Simulation summary

MnN2S2 (space group P-1); HSE06; theoretical least direct gap: 1.33 eV
Cu2ScInO4 (space group P-3m1), holes; r²SCAN + SOC (remark: The undoped crystal's own electrons and holes change the coefficient by 10 μV/K or more up to 10¹⁹ per cm³ at 900 K, and the second set's often at heavier doping and lower temperature too. Those values hang on the gap, and on giving electrons and holes the same relaxation time. r2SCAN usually makes a gap too narrow. HSE06 gives these bands a gap of 2.10 eV); Seebeck coefficient at 900 K (doping 1e+18 per cm³): 100 μV/K; Seebeck coefficient at 900 K (doping 1e+19 per cm³): 656 μV/K; Seebeck coefficient at 900 K (doping 1e+20 per cm³): 482 μV/K; Seebeck coefficient at 900 K (doping 1e+21 per cm³): 282 μV/K
monolayer antimonene on Os(0001); r²SCAN+rVV10; unrelaxed work of separation: 1.80 J/m²; spacing: 2.46 Å; work function of the contact: 5.48 eV; change of vacuum level on adding the sheet: -1.01 eV
Mg₇In₃ (space group C2/m); r2SCAN; elastic constant (C44): 21.7 GPa; elastic constant (C55): 22.0 GPa; elastic constant (C66): 21.3 GPa; elastic constant (C15): -1.8 GPa; elastic constant (C25): 3.1 GPa; elastic constant (C35): -0.3 GPa